intermetallic HfTaCo (space group Fmmm) | a learned potential, quasi-harmonic to first order, at constant pressure, without any electrons' part, on a structure that the potential relaxed and DFT didn't | MLIP-predicted specific heat at constant pressure at 300 K 72.6 J/(mol K)
intermetallic HfPdZn (space group Cmcm) | r²SCAN | hull distance 0.0 meV per atom | cohesive energy per atom 4.56 eV atom⁻¹ | DOS(EF) 0.46 per eV per atom | Sommerfeld parameter γ from the bare DOS at EF 3.21 mJ/(mol K²) | ρ 11.48 g/cm3 | energy of formation including the spin-orbit interaction -0.585 eV atom⁻¹
yttrium manganese silicide (YMn4Si2) (space group Cmmm) | r²SCAN | hull distance 52 meV per atom | cohesive energy per atom 4.20 eV atom⁻¹ | DOS(EF) 0.33 per eV per atom | Sommerfeld parameter γ from the bare DOS at EF 5.39 mJ/(mol K²) | ρ 5.56 g/cm3
intermetallic Fe3Ga (space group Pm-3n) | PBEsol+DMFT | coefficient of the T-linear term in the electronic heat capacity 112.64 mJ/(mol K²)
D019 Ti3Ga | r²SCAN | hull distance 0.0 meV per atom | cohesive energy per atom 4.57 eV atom⁻¹ | DOS(EF) 0.60 per eV per atom | Sommerfeld parameter γ from the bare DOS at EF 5.68 mJ/(mol K²) | ρ 5.48 g/cm3
intermetallic TiTa2Be9 (space group R-3m) | r²SCAN | hull distance 14 meV per atom | cohesive energy per atom 4.81 eV atom⁻¹ | DOS(EF) 0.32 per eV per atom | Sommerfeld parameter γ from the bare DOS at EF 9.1 mJ/(mol K²) | ρ 6.51 g/cm3 | energy of formation including the spin-orbit interaction -0.243 eV atom⁻¹
Sc6Co16Si7 (space group Fm-3m) | r²SCAN | vibrational contribution to the entropy at 50 K 23 J/(mol K) | vibrational contribution to the entropy at 100 K 151 J/(mol K) | vibrational contribution to the entropy at 200 K 464 J/(mol K) | vibrational contribution to the entropy at 298 K 705 J/(mol K) | vibrational contribution to the entropy at 600 K 1180 J/(mol K) | vibrational contribution to the entropy at 1000 K 1543 J/(mol K)
erbium magnesium germanide (Er2MgGe2) (space group P4/mbm) | r²SCAN | hull distance 0.0 meV per atom | DOS(EF) 0.25 per eV per atom | Sommerfeld parameter γ from the bare DOS at EF 2.90 mJ/(mol K²) | ρ 7.76 g/cm3
Ge1 Si3 Y4 (space group Pmm2) | r²SCAN | hull distance 5 meV per atom | cohesive energy per atom 5.21 eV atom⁻¹ | DOS(EF) 0.46 per eV per atom | Sommerfeld parameter γ from the bare DOS at EF 8.72 mJ/(mol K²) | ρ 4.84 g/cm3
Hf3Zr3PtPd (space group R3), 1 + 1 superlattice | PBEsol+DMFT | coefficient of the T-linear term in the electronic heat capacity 25.776 mJ/(mol K²)
scandium nickel silicide (Sc3NiSi3) (space group C2/m) | r²SCAN | vibrational contribution to the entropy at 50 K 7.0 J/(mol K) | vibrational contribution to the entropy at 100 K 37.8 J/(mol K) | vibrational contribution to the entropy at 200 K 111.3 J/(mol K) | vibrational contribution to the entropy at 298 K 169.4 J/(mol K) | vibrational contribution to the entropy at 600 K 283.5 J/(mol K) | vibrational contribution to the entropy at 1000 K 371.0 J/(mol K)
intermetallic NpCd11 (space group Pm-3m) | r²SCAN | hull distance 0.0 meV per atom | cohesive energy per atom 1.45 eV atom⁻¹ | DOS(EF) 0.28 per eV per atom | Sommerfeld parameter γ from the bare DOS at EF 7.9 mJ/(mol K²) | ρ 9.05 g/cm3
Ca3Rh8In (space group R3m) | r²SCAN | hull distance 45 meV per atom | cohesive energy per atom 4.72 eV atom⁻¹ | DOS(EF) 0.89 per eV per atom | Sommerfeld parameter γ from the bare DOS at EF 25.3 mJ/(mol K²) | ρ 8.50 g/cm3
intermetallic CoCu6 (space group R-3m), (0001) facet, 14.4 Å thick | PBEsol+DMFT | coefficient of the T-linear term in the electronic heat capacity 39.599 mJ/(mol K²)
intermetallic CaYPdAu (space group Amm2) | r²SCAN | hull distance 36 meV per atom | cohesive energy per atom 4.28 eV atom⁻¹ | DOS(EF) 0.58 per eV per atom | Sommerfeld parameter γ from the bare DOS at EF 5.44 mJ/(mol K²) | ρ 7.63 g/cm3 | energy of formation including the spin-orbit interaction -0.860 eV atom⁻¹
PdAgO2 (space group Pmmm), -1% biaxial strain in the (001) plane | PBEsol+DMFT | coefficient of the T-linear term in the electronic heat capacity 5.020 mJ/(mol K²)
europium ruthenium boride (EuRuB) (space group P4/nmm) | r2SCAN+rVV10 | hull distance 18 meV per atom | cohesive energy per atom 5.48 eV atom⁻¹ | DOS(EF) 0.65 per eV per atom | Sommerfeld parameter γ from the bare DOS at EF 4.56 mJ/(mol K²) | ρ 7.18 g/cm3
niobium sulfide (Nb5S2) (space group I4/mmm) | r2SCAN+rVV10 | hull distance 48 meV per atom | cohesive energy per atom 6.39 eV atom⁻¹ | DOS(EF) 0.68 per eV per atom | Sommerfeld parameter γ from the bare DOS at EF 11.13 mJ/(mol K²) | ρ 7.32 g/cm3
a-P0.11Se0.62S0.27 | r2SCAN+rVV10 (remark: a learned potential made the glass) | vibrational entropy at 300 K 4.70 k_B per atom | ZPE 33.3 meV per atom
intermetallic ScTi3Ga3 (space group P63/m) | r²SCAN | hull distance 112 meV per atom | cohesive energy per atom 4.25 eV atom⁻¹ | DOS(EF) 0.48 per eV per atom | Sommerfeld parameter γ from the bare DOS at EF 7.91 mJ/(mol K²) | ρ 5.61 g/cm3
intermetallic TiRhCoZn (space group F-43m) | PBEsol+DMFT | coefficient of the T-linear term in the electronic heat capacity 1.624 mJ/(mol K²)
Ag1 O7 P2 Sc1 (space group C2) | r²SCAN | vibrational contribution to the entropy at 50 K 21 J/(mol K) | vibrational contribution to the entropy at 100 K 59 J/(mol K) | vibrational contribution to the entropy at 200 K 136 J/(mol K) | vibrational contribution to the entropy at 298 K 201 J/(mol K) | vibrational contribution to the entropy at 600 K 351 J/(mol K) | vibrational contribution to the entropy at 1000 K 478 J/(mol K)
iron rhodium sulfide (FeRhS4) (space group P21/c) | PBEsol+DMFT (remark: doubtful: differences from other cells or methods may come from unequal k-meshes, smearings or other settings) | coefficient of the T-linear term in the electronic heat capacity 15.540 mJ/(mol K²)
Ce1 O1 P1 Re1 (space group P4/nmm) | r²SCAN | hull distance 26 meV per atom | cohesive energy per atom 6.39 eV atom⁻¹ | DOS(EF) 0.84 per eV per atom | Sommerfeld parameter γ from the bare DOS at EF 7.92 mJ/(mol K²) | ρ 9.41 g/cm3 | energy of formation including the spin-orbit interaction -1.947 eV atom⁻¹
Ca3 Mn2 O12 Si3 (space group I41/a) | harmonic phonons (r2SCAN+U, with PBEsol+U's Born charges) | vibrational contribution to the entropy at T = 298 K from r2SCAN with a Hubbard U correction 302 J/(mol K) | vibrational heat capacity Cv at 298 K from r2SCAN+U harmonic phonons 346 J/(mol K) | lowest vibrational frequency among modes that double the unit cell (r2SCAN with Hubbard U, negative for an unstable mode) 45 1/cm | high-to-low edge ratio of the lowest vibrational band gap in r2SCAN with a Hubbard U correction (1 if no gap exists) 1.21 | highest Γ-point phonon frequency without LO-TO splitting (r2SCAN+U) 995 1/cm | frequency of the most unstable phonon mode from r²SCAN+U (negative, or 0 if all modes are stable) 0 1/cm
intermetallic PdPt2Al (space group P4/mmm) | PBEsol+DMFT | coefficient of the T-linear term in the electronic heat capacity 7.988 mJ/(mol K²)
titanium nitride (TiN) (space group P-6m2) | PBEsol+DMFT | coefficient of the T-linear term in the electronic heat capacity 8.664 mJ/(mol K²); vs experiment: TiN (Fm-3m): Sommerfeld coefficient = 2.5 mJ/(mol K²) (low-temperature specific heat)
ZnH4C4O4 (space group C2/c) | r²SCAN | constant-volume heat capacity (Cv, 50 K) 36 J/(mol K) | constant-volume heat capacity (Cv, 100 K) 72 J/(mol K) | constant-volume heat capacity (Cv, 200 K) 113 J/(mol K) | constant-volume heat capacity (Cv, 298 K) 146 J/(mol K) | constant-volume heat capacity (Cv, 600 K) 218 J/(mol K) | constant-volume heat capacity (Cv, 1000 K) 265 J/(mol K)
RuIr4Ga5 (space group P4/mmm) | r²SCAN | hull distance 19 meV per atom | cohesive energy per atom 5.35 eV atom⁻¹ | DOS(EF) 0.19 per eV per atom | Sommerfeld parameter γ from the bare DOS at EF 4.4 mJ/(mol K²) | ρ 14.73 g/cm3 | energy of formation including the spin-orbit interaction -0.427 eV atom⁻¹
strontium antimonide (Sr3Sb5) (space group P-1) | r2SCAN+rVV10 | hull distance 76 meV per atom | cohesive energy per atom 3.31 eV atom⁻¹ | DOS(EF) 0.34 per eV per atom | Sommerfeld parameter γ from the bare DOS at EF 6.32 mJ/(mol K²) | ρ 5.47 g/cm3 | energy of formation including the spin-orbit interaction -0.841 eV atom⁻¹
Sc2RuIn (space group P4/mmm), at 6 GPa | PBEsol+DMFT | coefficient of the T-linear term in the electronic heat capacity 3.120 mJ/(mol K²)
Bi7 C12 La21 Mn8 (space group Fm-3m) | r²SCAN | hull distance 0.0 meV per atom | cohesive energy per atom 5.14 eV atom⁻¹ | DOS(EF) 0.35 per eV per atom | Sommerfeld parameter γ from the bare DOS at EF 39.8 mJ/(mol K²) | ρ 7.01 g/cm3 | energy of formation including the spin-orbit interaction -0.640 eV atom⁻¹